Task: estimate the r2SCAN+U result for BaLa3O12Ti4 (P1, triclinic).
Answer: number of electrons in occupied 5p states per Ba atom 5.8, barycentre of the filled part of the Ba 5p band referenced to the valence band edge Ev -12.97 eV, number of electrons in occupied 5d states per La atom 1.1, barycentre of the filled part of the La 5d band referenced to the valence band edge Ev -5.36 eV, number of electrons in occupied 4f states per La atom 0.2 and barycentre of the filled part of the La 4f band referenced to the valence band edge Ev -4.36 eV